Computed values

[GGA-PBEsol] titanium chromium nitride (TiCrN2) (P-6m2): volume of the unit cell = 40.25 Å³, number of formula units Z = 1